First-principles data

- Ba2MnTe6 [Amm2]: r²SCAN+rVV10 conventional cell volume (Z = 2) 619.6 Å³
- Sc5CoIn2 [Pbam]: r2SCAN unit cell volume (16 atoms) 343.7 Å³
- CdHgSeTe [P3m1]: LDA unit cell volume (4 atoms) 122.3 Å³, volume per atom 30.58 Å³
- Hg2AsCl2 [C2/m]: r²SCAN+rVV10 cell volume V 1015 Å³, number of atoms in the cell 40
- Ti5V [P-62m]: PBEsol conventional cell volume (6 atoms) 96.63 Å³
- K2LiVO4 [P212121]: PBEsol unit cell volume (32 atoms) 508.8 Å³
- Hg2S2O6 [R-3]: r2SCAN volume of the conventional unit cell (hexagonal axes, 30 atoms) 573.0 Å³, volume per atom 19.10 Å³
- LiCaP [P-62m]: PET-MAD-S 1.6+D3(BJ) (machine-learned potential) cell volume (9 atoms) 171.1 Å³
- lutetium sulfide [Fddd]: r2SCAN volume of the unit cell (Z = 16) 1922 Å³, volume per atom 24.03 Å³
- LiMgScWN4 [Pc]: r2SCAN cell volume (16 atoms) 194.7 Å³
- Ag2GeS3 [Cmc21]: PET-MAD-S 1.6+D3(BJ) (machine-learned potential) cell volume V 523.9 Å³, number of atoms in the cell 24
- La2TiZnSb2O2 [P-4m2]: PBEsol unit cell volume (Z = 1) 166.0 Å³
- Bi2CuF11 [P-1]: r2SCAN volume of the unit cell (28 atoms) 404.6 Å³
- Li2BaCdSb2 [C2/m]: HSEsol+SOC (remark: doubtful: this method may have relaxed the cell to another structure than the given one) conventional cell volume (Z = 2) 306.3 Å³, volume per atom 25.53 Å³
- rhombohedral indium monoselenide: vdW-DF3-opt2 unit-cell volume (hexagonal axes, Z = 6) 354.2 Å³
- InGaS3 [P63/mmc]: optB88-vdW cell volume (Z = 2) 219.2 Å³
- Au3Cu [P21/m]: PBEsol unit cell volume (16 atoms) 251.6 Å³, volume per atom 15.73 Å³
- CeNiAlSi3 [Cmcm]: PET-OMat-S (machine-learned potential) (remark: doubtful: it relaxed to a cell whose proportions differ from the given one's by over 8%) volume of the conventional unit cell (Z = 4) 391.2 Å³, volume per atom 16.30 Å³
- CaCo4Ge6 [I-42m]: r2SCAN volume of the unit cell 330.4 Å³, number of formula units Z 2
- NaCl-type hafnium carbide: PBE unit cell volume 99.82 Å³, number of formula units Z 4, volume per atom 12.48 Å³
- Y3NiPd2Al3 [P-6]: LDA volume of the conventional unit cell 164.3 Å³, number of formula units Z 1
- MgAgPtZn [F-43m]: SCAN volume of the conventional unit cell 241.6 Å³, number of atoms in the cell 16
- titanium tritelluride [P21/m]: r²SCAN+rVV10 volume of the conventional unit cell (8 atoms) 218.0 Å³, volume per atom 27.25 Å³
- Sn2Si3C2Ge3 [R3m]: PBE conventional cell volume (hexagonal axes) 588.2 Å³, number of formula units Z 3
- Heusler TiCo2Sn: PBE cell volume (16 atoms) 225.6 Å³
- Sn [Pm-3m]: PBEsol cell volume (1 atom) 27.87 Å³, volume per atom 27.87 Å³
- Cd5HgTe6 [P-3m1]: MACE-MPA-0 (machine-learned potential) unit-cell volume (12 atoms) 349.3 Å³, volume per atom 29.11 Å³
- copper antimony diselenide [R3m]: LDA cell volume (hexagonal axes, 12 atoms) 294.9 Å³
- Al2AsBi [R3m]: PBEsol conventional cell volume (hexagonal axes) 651.9 Å³, number of formula units Z 6
- RaHf4S8 [R3m]: r2SCAN cell volume V (hexagonal axes) 1076 Å³, number of formula units Z 3, volume per atom 27.59 Å³
- Ge13SiC2 [Cm]: r2SCAN cell volume V (32 atoms) 625.8 Å³, volume per atom 19.56 Å³
- ScZrGe [P4/nmm]: LDA unit-cell volume 117.9 Å³, number of formula units Z 2, volume per atom 19.65 Å³